First-principles data

SSeTa, neutral Se vacancy defect in a sheet, 36 atoms per supercell by optB88-vdW -> computed gap between filled and empty levels 0.000 eV
half-Heusler AsCdNa, Hg atom occupying a Cd lattice site, x_Hg = 12.5% by r2SCAN meta-GGA -> computed gap between filled and empty levels 0.000 eV
AsGa2In2P3 (Pm), Pb atom occupying an In lattice site (site 1 of 4), site fraction 1/8 by r2SCAN meta-GGA -> computed gap between filled and empty levels 0.000 eV
GaIn3Se3Te (Cm) by rVV10 -> computed gap between filled and empty levels 0.000 eV
Y7FeI12 (R-3) by BEEF-vdW -> computed gap between filled and empty levels 0.000 eV